- monoclinic IrPa3Cs2O12 in C2/m: HSE06 sizes of the largest moments within atomic spheres (Ir) 0.76 μB, sizes of the largest moments within atomic spheres (O) 0.12 μB